YHgTc2O8 [P-3m1] by r2SCAN+rVV10 → states at the Fermi level per eV per atom of its element (Y 4d) 0.32, states at the Fermi level per eV per atom of its element (Hg 5d) 0.001, states at the Fermi level per eV per atom of its element (Tc 4d) 1.08, states at the Fermi level per eV per atom of its element (O 2p) 0.23
Rb2MnTe2 [Ibam], at 300 K by r2SCAN+rVV10 → median free path (heat carriers) 15 nm, median speed (heat carriers) 1.3 km/s, median lifetime (heat carriers) 8.6 ps